First-principles data

Calculations on Ni5Cu10BN (P3m1) with DFT (r2SCAN) (remark: the magnetic order is undecided) yield a magnetic moment per formula unit of 2.28 μB.
With r2SCAN+rVV10, we obtain for CsAsSe3 (P21, #4) a magnetic moment of 0.00 μB/formula unit.
Calculations on Ta7BiP (Amm2, #38) with r2SCAN+rVV10 yield a net moment per formula unit of 0.00 μB.
Calculations on Bi2CdTiO6 (R3, #146) with hybrid DFT (HSE06) yield a net magnetic moment of 0.00 μB/formula unit.